First-principles data

Within r2SCAN, BeCd4Te5 (#82) is found to have a powder d of 42.9 pm/V, a largest d with pump and harmonic polarised alike of 58.6 pm/V and a Miller ratio of 0.159 pm/V.

Within r2SCAN, SnGa2O4 (#40) is found to have a powder d of 2.88 pm/V, a largest d with pump and harmonic polarised alike of 5.28 pm/V and a Miller ratio of 0.115 pm/V.

AlZnPS (#160) was studied in r2SCAN, where its powder d equals 11.7 pm/V, its largest d with pump and harmonic polarised alike equals 16.6 pm/V and its Miller ratio equals 0.077 pm/V.

Within r2SCAN, Sr8PtSi2O14 (C2) is found to have a powder d of 0.70 pm/V, a largest d with pump and harmonic polarised alike of 1.55 pm/V and a Miller ratio of 0.045 pm/V.